Task: estimate the r2SCAN+U result for MgWF6 in No. 148.
Answer: volumetric mass density 5.00 g/cm^3 and energy above the lowest-energy combination of other phases -43 meV atom⁻¹

Q: What does r²SCAN give for Hf2Ga3 in P4/m?
A: The bulk resistivity times mean free path along the axis where the product is largest is 19.0 ×10⁻¹⁶ Ω m².

Q: What does r2SCAN with HSE06 band edges give for interstitial Mg in CaMg3(CO3)4 in No. 155 (in the growth limit that most favours this defect) (remark: further charges may be stable)?
A: The defect formation energy at the valence band maximum (q = +2) is -2.50 eV, the defect formation energy at the valence band maximum (q = +1) is 1.85 eV and the defect formation energy at the valence band maximum (q = 0) is 6.52 eV.

Q: What does LAK give for CaYAg2Ga4 in No. 38 (ε = -4.5% along [100], all other strain components zero)?
A: The DOS within ~0.2 eV of EF is 0.260 states/eV per atom.